DFT results

Calculations on the point defect H_i in rhombohedral ErBO3 (space group No. 167) with r2SCAN, against HSE06's band edges (remark: 4f levels left out) yield a donor energy level below the bottom of the conduction band of 3.18 eV, an acceptor energy level E_A measured from the top of the valence band of 3.88 eV, a distance of the deepest charge transition level from the closer band edge of 3.18 eV and a formation energy of H_i⁺ at the VBM relative to H2 gas of -1.76 eV. With r2SCAN, against HSE06's band edges, we obtain for the point defect Br_i in cubic Zr3SnO8 (space group No. 215) a donor energy level below the bottom of the conduction band of 3.03 eV. With r2SCAN, against HSE06's band edges, we obtain for the point defect N_O in trigonal La5Nd3O12 (space group No. 156) (remark: 4f levels left out) a donor energy level below the bottom of the conduction band of 3.49 eV, an acceptor energy level E_A measured from the top of the valence band of 2.28 eV and a depth of the deepest nitrogen defect level of 2.28 eV. With a hydrogen-like model (on r2SCAN's band mass), we obtain for the point defect Au_i in trigonal ZnHfN2 (space group No. 156) (remark: a hydrogen-like estimate) a donor energy level below the bottom of the conduction band of 0.01 eV. Calculations on the point defect Ag_i in monoclinic K2Zn2O3 (space group No. 14) with a hydrogen-like model (on r2SCAN's band mass) (remark: a hydrogen-like estimate) yield a donor energy level below the bottom of the conduction band of 0.04 eV. Calculations on V on Sc's site in Sc2O3 (space group R-3c) with r2SCAN, against HSE06's band edges yield a donor energy level below the bottom of the conduction band of 2.94 eV, an acceptor energy level E_A measured from the top of the valence band of 4.17 eV, a distance of the deepest charge transition level from the closer band edge of 2.94 eV, a photon energy ħω_max at the maximum of the defect emission band of 2.05 eV and a classical barrier for nonradiative carrier capture of 1.02 eV. With r2SCAN, against HSE06's band edges, we obtain for the point defect Br_i in wurtz-stannite Cu2CdSiS4 a donor energy level below the bottom of the conduction band of 1.43 eV, an acceptor energy level E_A measured from the top of the valence band of 1.47 eV and a distance of the deepest charge transition level from the closer band edge of 0.90 eV. Calculations on the point defect Sb_Pt in α-PtO2 (space group No. 164) with r2SCAN+rVV10, against HSE06's band edges yield a donor energy level below the bottom of the conduction band of 0.54 eV, a distance of the deepest charge transition level from the closer band edge of 0.54 eV, a photon energy ħω_max at the maximum of the defect emission band of 1.81 eV and a classical barrier for nonradiative carrier capture of 1.31 eV. With r2SCAN, against HSE06's band edges, we obtain for the point defect C_N in monoclinic MgZnZrSiN4 (space group No. 7) a donor energy level below the bottom of the conduction band of 3.45 eV, an acceptor energy level E_A measured from the top of the valence band of 1.34 eV, a distance of the deepest charge transition level from the closer band edge of 1.34 eV, an acceptor-related photoluminescence band maximum ħω_max of 2.18 eV and a classical barrier for nonradiative carrier capture of 2.02 eV. Calculations on the point defect N_O in beta-Ga2O3 with r2SCAN, against HSE06's band edges yield a donor energy level below the bottom of the conduction band of 2.80 eV, an acceptor energy level E_A measured from the top of the valence band of 3.02 eV and a distance of the deepest charge transition level from the closer band edge of 1.38 eV. With r2SCAN+rVV10, against HSE06's band edges, we obtain for the point defect Mg_Rh in monoclinic RhSe2Cl7 (space group No. 14) a donor energy level below the bottom of the conduction band of 2.17 eV, an acceptor energy level E_A measured from the top of the valence band of 1.42 eV and a distance of the deepest charge transition level from the closer band edge of 1.42 eV. With r2SCAN, against HSE06's band edges, we obtain for the point defect Li_Mg in orthorhombic Pb2MgO5 (space group No. 63) a donor energy level below the bottom of the conduction band of 0.03 eV, an acceptor energy level E_A measured from the top of the valence band of 1.42 eV and a distance of the deepest charge transition level from the closer band edge of 0.38 eV.